compound  symmetry  system  functional  surface G0W0 ionization potential [eV]  EA (G0W0, most stable surface) [eV]  observed
4H-ZnS  P63mc  (11-20) surface  band alignment in G0W0 (on r2SCAN's bands)  7.31  3.52  ZnS (cubic, F-43m): surface electron affinity = 3.9 eV (298 K); ZnS (phase not stated): surface ionisation energy = 7.5 eV